Simulation summary

[DFT-r2SCAN] MnIr₅ (space group #10): mean formation energy of a set of vacancies = 1.79 eV
[DFT-r2SCAN] ZrTiSi₂ (space group #31): mean formation energy of a set of vacancies = 2.40 eV
[DFT-r2SCAN] BaMg₂Si₂ (space group #139): mean formation energy of a set of vacancies = 1.27 eV
[DFT-r2SCAN] B2 RhGa (space group #221): mean formation energy of a set of vacancies = 0.11 eV
[DFT-r2SCAN] ScPtSi₂ (space group #62): mean formation energy of a set of vacancies = 2.11 eV
[DFT-r2SCAN] delta-NiIn (space group #221): mean formation energy of a set of vacancies = 0.08 eV
[DFT-r2SCAN] FeNiSb4 (space group P21/c): mean formation energy of a set of vacancies = 1.82 eV
[DFT-r2SCAN] YMgSn (space group #189): mean formation energy of a set of vacancies = 0.92 eV
[DFT-r2SCAN] TiNb2WMoTc2 (space group Pnma): mean formation energy of a set of vacancies = 3.44 eV
[DFT-r2SCAN] TiRh₂Cu (space group #123): mean formation energy of a set of vacancies = 1.78 eV
[DFT-r2SCAN] Ac₂ZnIn (space group #225): mean formation energy of a set of vacancies = 1.03 eV
[r2SCAN+rVV10] ZrBi2 (space group Pnma): mean formation energy of a set of vacancies = 0.86 eV